r²SCAN predicts that PdPt2Si6 (I4/mmm) has a unit cell volume (18 atoms) of 287.1 Å³ and a volume per atom of 15.95 Å³.
r²SCAN gives VCo3 (R-3m) a unit cell volume (hexagonal axes, Z = 9) of 378.0 Å³.
PBE+U gives SbFeO3 (R3c) a unit cell volume (hexagonal axes, 30 atoms) of 404.1 Å³.
rev-vdW-DF2 gives ordered ScInSe0.5S2.5 (Cm, No. 8) a unit cell volume of 478.6 Å³ and a number of atoms in the cell of 20.
r²SCAN gives Pd5Ba2As3 (Ibam, No. 72) a unit cell volume of 848.4 Å³ and a number of atoms in the cell of 40.
r²SCAN gives LiSrSb (Pnma) a unit cell volume of 330.2 Å³ and a number of formula units Z of 4.
MACE-MPA-0 (machine-learned potential) predicts that CdMg3B8 (P6/mmm, No. 191) has a unit cell volume of 117.5 Å³ and a number of formula units Z of 1.
vdW-DF-cx gives Sn2C (I-4m2) a unit cell volume (Z = 4) of 268.1 Å³.
r2SCAN+rVV10 gives Al2AsSCl (Pmm2, No. 25) a unit cell volume (Z = 1) of 129.5 Å³.
PBE gives ZnPbSi (P63/mmc) a unit cell volume (6 atoms) of 133.3 Å³.
SevenNet-0 (machine-learned potential) predicts that LiFeSTe (P3m1) has a unit cell volume of 84.59 Å³ and a number of formula units Z of 1.
r²SCAN gives Zn2Pb2S3Te (R3m, No. 160) a unit cell volume (hexagonal axes) of 669.3 Å³ and a number of formula units Z of 3.
PBE predicts that CSi7 (I-42m, No. 121) has a unit cell volume (Z = 2) of 278.1 Å³.
rev-vdW-DF2 gives GeSnS2Se2 (P3m1) a unit cell volume of 275.5 Å³ and a number of formula units Z of 2.
r²SCAN gives cubic perovskite calcium ferrate(IV) a unit cell volume (5 atoms) of 52.54 Å³.
r2SCAN+U gives Rb4Ni11O24 (P-1) a unit cell volume (Z = 1) of 534.3 Å³.
MACE-MPA-0 (machine-learned potential) predicts that InSbO4 (P-4m2) has a unit cell volume of 69.74 Å³, a number of atoms in the cell of 6 and a volume per atom of 11.62 Å³.
PBEsol predicts that AgCu3Si2Se6 (P1, No. 1) has a unit cell volume (Z = 1) of 255.9 Å³.
r²SCAN gives Sr2As2O7 (P-1) a unit cell volume (44 atoms) of 649.0 Å³.
PBE predicts that CuPt (P4/mmm) has a unit cell volume of 83.07 Å³, a number of atoms in the cell of 6 and a volume per atom of 13.84 Å³.
LDA predicts that TiCr2 (Fd-3m) has a unit cell volume of 301.4 Å³ and a number of formula units Z of 8.
MACE-MPA-0+D3(BJ) (machine-learned potential) predicts that hafnium oxide (HfO2) (P42/nmc, No. 137) has a unit cell volume of 66.14 Å³, a number of formula units Z of 2 and a volume per atom of 11.02 Å³.
PW91 gives Sb3O7F (Cmmm, No. 65) a unit cell volume of 290.7 Å³ and a number of formula units Z of 2.
vdW-DF3-opt1 gives AuVTi2 (P4/mmm, No. 123) a unit cell volume (4 atoms) of 61.99 Å³.
r2SCAN+rVV10 predicts that Hg2Zn3BeS5Se (Cm, No. 8) has a unit cell volume of 498.3 Å³ and a number of formula units Z of 2.
PBEsol predicts that Au16PtPd3U4 (P-43m, No. 215) has a unit cell volume of 445.9 Å³ and a number of atoms in the cell of 24.
r2SCAN+U predicts that yttrium chromate(V) (YCrO4) (I41/a, No. 88) has a unit cell volume (24 atoms) of 281.5 Å³.
r²SCAN predicts that Ag7Mg12Ba2 (P-6, No. 174) has a unit cell volume of 483.6 Å³ and a number of formula units Z of 1.
PBEsol predicts that Rh2Mg2B (I4/mmm, No. 139) has a unit cell volume of 138.3 Å³ and a number of atoms in the cell of 10.
r2SCAN+U predicts that V2ZrBa3O9 (C2, No. 5) has a unit cell volume (30 atoms) of 398.4 Å³.
SevenNet-0 (machine-learned potential) gives MnFe2Co3Ni4 (Pmm2) a unit cell volume (Z = 1) of 107.7 Å³ and a volume per atom of 10.77 Å³.
SCAN predicts that zinc-blende cadmium oxide has a unit cell volume (Z = 4) of 131.1 Å³ and a volume per atom of 16.39 Å³.